- CrZn$_{12}$ (space group I4/mmm, no. 139): DFT-r2SCAN average Bader volume of Cr 15.3 Å^3, average Bader volume of Zn 14.5 Å^3
- C$_2$N$_4$O$_4$Te$_3$ (space group C2/c, no. 15), +1.2% uniaxial strain along [010]: HSE06+D3 atomic volume 19.0 Å³ per atom
- In$_3$Te$_4$ (space group P$\bar{4}$3m, no. 215), Cd incorporated on the In sublattice (CdIn), 1 in 12: DFT-r2SCAN mean density of states in a window of roughly ±0.4 eV centred on E$_F$ 0.419 states/eV per atom
- Na$_2$CeNdSe$_4$ (space group P2/m, no. 10): r2SCAN+rVV10 hole mass along the b-axis 24 m₀
- BaZnAsF(102) surface (space group P4/nmm, no. 129), ZnF termination above BaAs, from the bulk band edges: DFT-r2SCAN conduction band minimum below the vacuum level 2.93 eV
- La$_2$Ni$_4$SnSb$_3$ (space group P$\bar{4}$m2, no. 115): DFT-r2SCAN number of 5d electrons per lanthanum atom in filled states 2.3, La 5d-band center vs. E$_F$ (occupied states) -2.65 eV, number of 4f electrons per lanthanum atom in filled states 0.2, La 4f-band center vs. E$_F$ (occupied states) -1.70 eV, number of 3d electrons per nickel atom in filled states 9.0, Ni 3d-band center vs. E$_F$ (occupied states) -1.86 eV
- half-Heusler LiCdAs (space group F$\bar{4}$3m, no. 216): DFT-r2SCAN electron-phonon contribution to the band gap temperature coefficient at 300 K (fixed lattice) -0.05 meV/K, electron-phonon zero-point renormalization of the band gap (fixed lattice) -27 meV, phonon-induced band gap shift at 300 K (fixed lattice, including zero-point motion) -34 meV
- vacancy-ordered double perovskite K2PdCl6 (space group Fm-3m), neutral K vacancy, K-rich: DFT-r2SCAN E$_{form}$ 5.91 eV